r²SCAN predicts that Y2Co15Cu2 [R-3m] has a calculated E_gap of 0.00 eV.
r²SCAN gives HgTi3H3 [Pm-3n] a density ρ of 7.53 g/cm^3, a decomposition energy (negative if stable) of -11 meV atom⁻¹, an E_coh per atom of 3.48 eV per atom and a total DOS at the Fermi energy of 0.42 per eV per atom.
r²SCAN gives PbLiCsS2 [I-4m2] (remark: without LO-TO splitting) a highest optical phonon frequency at Γ of 226 cm-1.
GGA-PBE gives ordered HgTe0.25Se0.75 [P-43m] a Voigt–Reuss–Hill shear modulus of 13.01 GPa, an aggregate Young's modulus Y (VRH) of 35.22 GPa, a frequency of the highest optical mode at Γ in the computed cell of 147.9 cm-1, a mixing enthalpy with respect to F-43m HgTe and F-43m HgSe of 8.235 meV atom⁻¹, an isotropic Poisson ratio (VRH) of 0.354 and a polycrystalline longitudinal sound velocity of 2.767 km/s.
r²SCAN predicts that Fe2LiN2 [P-4m2] has a total magnetic moment per atom of 0.00 μB per atom.
r²SCAN gives hcp Re a lowest optical-branch frequency at the BZ center (negative for an imaginary mode) of 33.26 cm-1.
GGA-PBEsol gives ZnAg3Mg2 [R-3m] (using the Mg2Cu3Zn cell parameters) a calculated E_gap of 0.00 eV.
PET-MAD gives Cu3La3Sb4 [I-43d] a thermal pressure coefficient at 300 K from a machine-learning potential of 2.79 MPa/K.
r²SCAN gives V2TaSi [Ama2] a density ρ of 9.13 g/cm^3, an E_coh per atom of 5.89 eV per atom and a total DOS at the Fermi energy of 1.00 per eV per atom.
a learned potential, quasi-harmonic to first order, on a structure that the potential relaxed and DFT didn't predicts that Zn9Mo [C2/m] has an orientationally averaged coefficient of linear thermal expansion α at 300 K from a machine-learned interatomic potential of 17.9 ppm/K, an average linear CTE (300–1000 K, MLIP) of 18.4 ppm/K, a thermodynamic Grüneisen parameter at 300 K computed with a machine-learned interatomic potential of 1.93 and a (∂P/∂T)_V at 300 K from a machine-learned interatomic potential of 5.22 MPa/K.
r²SCAN gives MgThN2 [R-3m] a density ρ of 7.84 g/cm^3 and a decomposition energy (negative if stable) of 85 meV atom⁻¹.
r²SCAN gives Th2LaSe4 [Cmmm] a volume of 29.6 Å^3/atom.
GGA-PBEsol predicts that SrTl [Pm-3m] has a density of states within about 0.2 eV of the Fermi energy of 0.562 states/eV per atom, a ⟨vF⟩ of 7.795 10⁵ m/s, a Voigt–Reuss–Hill shear modulus of 17.83 GPa, an aggregate Young's modulus Y (VRH) of 44.76 GPa, an elastic stiffness c11 of 43.24 GPa and an elastic stiffness c12 of 24.07 GPa.
r²SCAN gives TaLiOF4 [Cc] a volume of 13.2 Å^3/atom.
r²SCAN predicts that HfZrIr6 [P4/mmm] has a volume of 15.4 Å^3/atom.
HSE gives O3-ScNaO2 a calculated E_gap of 5.83 eV.
LAK gives W2Al3 [I4/mmm] a density of states within about 0.2 eV of the Fermi energy of 0.413 states/eV per atom.
r²SCAN gives Au2BaH4 [P6/mmm] a ΔEf of -0.34 eV per atom.
r²SCAN+rVV10 gives Li2GeSiO5 [Cm] a ΔEf of -2.36 eV per atom.
When CuGe2P3 (E1, F-43m) is measured, the optical gap is 0.9 eV (powder, 300 K, diffuse reflection). When CuGe2P3 (phase not stated) is measured, the density is 4.318 g/cm³. HSE06+D3 gives CuGe2P3 [Cc] a calculated minimum direct energy gap of 1.18 eV and a density ρ of 4.51 g/cm^3.
r²SCAN gives BiCs3Br6 [I4/m] a r2SCAN high-frequency relative permittivity of 3.04.
HSE predicts that Cs2SiS3 [C2/m] has a calculated E_gap of 4.06 eV.
WC gives ordered In0.25Al0.75As [P-43m] a volume of 24.5 Å^3/atom.
r²SCAN+rVV10 predicts that AgLu2TlSe4 [R-3m] has a density ρ of 8.06 g/cm^3, a decomposition energy (negative if stable) of 3 meV atom⁻¹ and an E_coh per atom of 4.62 eV per atom.
GGA-PBE predicts that ordered Mg0.125Zn0.875O [Pm] has a calculated direct band gap of 1.025 eV.
r²SCAN gives Fe4ZnCaO8 [R3m] a largest atomic magnetic moment of 3.84 μ_B, a saturation magnetisation μ_0M_s of 0.74 T and a ferromagnetic stabilization energy relative to the lowest competing magnetic order of -194 meV per magnetic atom.
r²SCAN predicts that AgCsI3 [I4/mmm] has a density ρ of 4.98 g/cm^3, a decomposition energy (negative if stable) of 17 meV atom⁻¹, an E_coh per atom of 2.32 eV per atom and a total DOS at the Fermi energy of 0.09 per eV per atom.
r²SCAN+rVV10 gives Ba2NF [P-3m1] a shear modulus of elasticity of 23.2 GPa and a tensile modulus of 61 GPa.
r²SCAN predicts that MnCN2 [F222] has a total magnetic moment per atom of 0.00 μB per atom.
HSE gives CuCsBr2 [I-42d] a calculated minimum direct energy gap of 2.78 eV.
Boltzmann equation in PET-MAD, on a structure that the potential relaxed and DFT didn't predicts that KSbTeO6 [P312] (temperature: 300) has a coherence (tunnelling) conductivity normalised to total κL at 300 K (BTE, MLIP force constants) of 2 %, a fractional four-phonon scattering rate Γ4/Γ_tot of heat-carrying phonons at 300 K from the Boltzmann transport equation (BTE) using an ML interatomic potential of 6 % and a Λ50 at 300 K (phonon BTE, MLIP) of 31.9 nm.
GGA-PBEsol predicts that ScAs [F-43m] has a static dielectric constant κ of 13.0.